VPd2Pt8 (space group C2/m) by r2SCAN → unit cell volume (22 atoms) 329.6 Å³
MoPt (space group Amm2) by r2SCAN → unit cell volume 182.6 Å³, number of formula units Z 6
Sr2SiS4 (space group P21/m) by MS-B86bl → unit cell volume (14 atoms) 361.5 Å³
CdHgZnTe3 (space group Cm) by r2SCAN → unit cell volume 395.3 Å³, number of formula units Z 2